Computed values

NpOs2 (Fd-3m) was studied in LDA, where its magnetic moment equals 0.00 Bohr magnetons per atom. Experiment gives it a saturation moment per atom of 0.13 μB (Laves).
Within r²SCAN+D3(BJ), a sheet of Bi2Te3-type indium(III) telluride (3L) (remark: doubtful) is found to have a DOS near EF (about ±0.2 eV) of 0.269 states/eV per atom.
Within DD-RSH-CAM, Mn on Li's site in Li3NbO4 (P2/c) (site 2f at 0.5 0.87 0.25) (remark: further charges may be stable) is found to have an E(+3/+2) - E_VBM of 2.02 eV, an E_CBM - E(+3/+2) of 5.02 eV, an E(+2/+1) - E_VBM of 3.14 eV and an E_CBM - E(+2/+1) of 3.90 eV.
Within r²SCAN+rVV10, a SrGa4(101) [I4/mmm]/AlF3(11-20) [R-3c] stack (remark: this method failed a lab check: work of separation) is found to have a work per unit area to separate the interface into two free surfaces of 0.68 J/m2.
Within HSE06, the (001) facet of sodium copper trifluoride (Pnma) (t_film = 10.7 Å) (remark: doubtful: two programs disagree under PBEsol) is found to have a magnetic moment of 0.20 Bohr magnetons per atom.
Within r2SCAN, Zr4Co2AsP (Pm) is found to have a ΔHf of -0.89 eV per atom.
a Cu(111) [Fm-3m]/BiTaO4(110) [Pnna] stack was studied in r²SCAN+rVV10 (remark: this method failed a lab check: work of separation), where its work per unit area to separate the interface into two free surfaces equals 1.03 J/m2.
Within r²SCAN+rVV10, glassy Al0.5B0.5Ox (remark: a learned potential made the glass) is found to have a minimum thermal conductivity at 300 K (Cahill-Pohl model) of 1.3 W/m-K, a Cahill–Pohl κ_min in the high-temperature limit of 1.5 W/m-K, a longitudinal speed of sound of 6.48 km s⁻¹ and a shear wave velocity of 3.66 km s⁻¹.
Within Boltzmann equation in PET-MAD, on a structure that the potential relaxed and DFT didn't, SrIn2O4 (P21/c) (temperature: 300) is found to have a MLIP-BTE ⟨κ_lat⟩ at 300 K of 1.44 W/m-K, a BTE-calculated κ_latt in the direction of easiest heat flow at 300 K (ML interatomic potential) of 1.57 W/m-K, a smallest eigenvalue of κ_lat (ML potential, phonon BTE, T = 300 K) of 1.31 W/m-K, a MLIP-based Boltzmann-transport lattice thermal conductivity anisotropy (highest/lowest direction) at 300 K of 1.20, a mean phonon thermal conductivity κph at 300 K for isotopically pure material (Boltzmann transport, machine-learned force field) of 1.44 W/m-K and an avg. phonon linewidth/frequency (300 K, BTE, ML potential) of 3.51 %.
A lithium interstitial defect paired with a substitutional silicon impurity at the hafnium site (Li_i–Si_Hf) in monoclinic hafnium oxide (P21/c) was studied in HSE06, where its μ_spin(q = +1) equals 0 μ_B and its μ_spin(q = -1) equals 0 μ_B.
Cr1 Mo1 N5 Sc2 (P-1) was studied in r2SCAN, where its ΔHf equals -1.19 eV per atom.
Ca3 Na2 O6 Pu1 (C2/m) was studied in r2SCAN, where its magnetic moment equals 0.00 Bohr magnetons per atom.
CsCl-type YCd was studied in r2SCAN, where its stiffness coefficient c11 equals 84.1 GPa, its stiffness coefficient c12 equals 50.4 GPa and its stiffness coefficient c44 equals 47.3 GPa.
Gd2 O11 Ti4 (C2/c) (calculated at 600 K) was studied in r2SCAN, where its upper cut-off frequency enclosing 50% of the integrated spectral thermal conductivity κ(ω) for 100 nm grains equals 60 cm-1 and its upper cut-off frequency enclosing 90% of the integrated spectral thermal conductivity κ(ω) for 100 nm grains equals 319 cm-1.
Al2 Co5 Fe2 Li5 O14 (P2/m) was studied in derived from the RPA on the spins' coupling (on r²SCAN+U's orbitals), where its RPA stabilisation of the most favourable antiparallel state with respect to the ferromagnet equals 62 meV per magnetic atom.
As4 Cd2 In1 V1 (I-4) (biaxial ε∥ = +0.75%, (001) plane) was studied in PBEsol, where its V/N equals 25.9 Å^3/atom.
GaAs0.5Sb0.5/In0.5625Al0.4375As on InP(001) was studied in HSE06+SOC, where its barrier height for electrons going from GaAs0.5Sb0.5 to In0.5625Al0.4375As equals -0.062 eV, its barrier height for holes going from GaAs0.5Sb0.5 to In0.5625Al0.4375As equals 0.614 eV, its calculated band gap Eg of GaAs0.5Sb0.5 equals 0.741 eV and its calculated band gap Eg of In0.5625Al0.4375As equals 1.293 eV.
Mn1 Ni9 Si2 (P4/mmm) was studied in r2SCAN, where its average Mn Bader charge equals 0.69 e, its average Ni Bader charge equals -0.17 e and its average Si Bader charge equals 0.43 e.
Within revTPSS, Ta3Al (Cmcm) is found to have a D_calc of 13.89 g/cm^3 and a N(EF) of 0.45 per eV per atom.
Within r2SCAN, CsAg2F6 (R-3) is found to have an electron DOS mass mde of 15 m_0, an effective DOS Nc (T = 300 K) of 1.5e+21 cm⁻³, a CB1–CB2 separation of 0.00 eV, an effective hole mass of 3.6 m_0, a hole DOS effective mass of 14 m_0 and an effective DOS Nv (T = 300 K) of 1.3e+21 cm⁻³.
A neutral tin vacancy defect (VSn) in Bi1 Pt9 Sn2 (P4/mmm) (24-site supercell) was studied in optPBE-vdW, where its DOS near EF (about ±0.4 eV) equals 0.564 states/eV per atom.
In1 La3 Sn2 (Pnma) was studied in r2SCAN, where its largest sphere-integrated spin magnetic moment equals 0.17 μ_B, its average spin splitting within 1 eV below the valence band maximum equals 0.021 eV, its average spin splitting in the lowest 1 eV of unoccupied states equals 0.021 eV, its maximal spin polarization P of the charge current equals 36 % and its energy of the lowest competing magnetic order relative to the lowest altermagnetic order equals 2.4 meV per magnetic atom.
O1 Sc4 Tl2 (I4/mmm) was studied in r2SCAN, where its D_calc equals 7.05 g/cm^3, its energy above the convex hull of competing phases equals 5 meV/atom, its cohesive energy of the solid equals 4.51 eV per atom and its N(EF) equals 0.18 per eV per atom.
Within PBEsol, La1 Os1 Si3 (I4mm) is found to have a ΔHf of -0.70 eV per atom.
Within r2SCAN, Fe1 Hf1 Ni1 Sc1 (P4mm) is found to have an average Bader volume of Sc of 10.9 Å³, an average Bader volume of Hf of 14.0 Å³, an average Bader volume of Fe of 18.6 Å³ and an average Bader volume of Ni of 19.1 Å³.
Within r2SCAN, Al4 Co4 Pd6 Sb1 Sc5 (I-4) is found to have a ΔHf of -0.73 eV per atom.
Within HSE06, a substitutional arsenic impurity at the aluminum site (AsAl) in glassy Al-N (50 at.% N, balance Al) (average over sites) (remark: this method failed its lab check in oxides; a learned potential made the glass) is found to have an E(+2/0) - E_VBM of 1.48 eV and an E_CBM - E(+2/0) of 2.04 eV.
Within r2SCAN, yttrium palladium bismuthide (P63mc) is found to have a DOS at EF of 0.076 per eV per atom.
Within r2SCAN, Cd1 Pb3 Se2 Te2 (R3m) is found to have a minimum optical phonon frequency ω_min at the Γ point (imaginary modes negative) of 32.98 cm-1.
Within r2SCAN, Al2 In2 Rh1 Sr1 (Pmma) is found to have a mean imaginary part of the interband dielectric function from 800 to 2500 nm of 18.
Ag1 Cu1 N1 Sr2 (P4/mmm) was studied in r2SCAN, where its interband ε2 at 0.5 eV equals 6.8, its interband ε2 at 0.75 eV equals 6.1, its interband ε2 at 1 eV equals 7.2, its interband ε2 at 1.25 eV equals 6.4, its interband ε2 at 1.5 eV equals 6.1 and its interband ε2 at 2 eV equals 7.1.
Zr2Rh in contact with GaAs(110) was studied in r²SCAN with HSE06 band edges (remark: this method failed its lab check), where its electron Schottky barrier equals 0.45 eV and its hole Schottky barrier equals 0.78 eV.